Calculated properties

Compound; Symmetry; Functional; Result
Y3Rh5B2; P4/mbm; r2SCAN; "G-modulus 69.6 GPa; modulus of elasticity 182 GPa; Poisson ratio 0.31; crystallographic density Dx 8.56 g/cm^3; incompressibility K 155 GPa; Ranganathan–Ostoja-Starzewski anisotropy index 0.03"
Al₅Ru₈Ta₃; P4/mmm; r2SCAN; "G-modulus 130 GPa; modulus of elasticity 332 GPa"
B₂Nb₃Sn₂Ti; P3m1; r2SCAN; "G-modulus 87.8 GPa; modulus of elasticity 221 GPa; Poisson ratio 0.26; crystallographic density Dx 7.48 g/cm^3; incompressibility K 151 GPa; Ranganathan–Ostoja-Starzewski anisotropy index 0.25"
AgCa₂Rh₄Sb₃; P-4m2; r2SCAN; "G-modulus 28.3 GPa; modulus of elasticity 78.2 GPa; Poisson ratio 0.38; crystallographic density Dx 7.77 g/cm^3; incompressibility K 108 GPa; Ranganathan–Ostoja-Starzewski anisotropy index 0.42"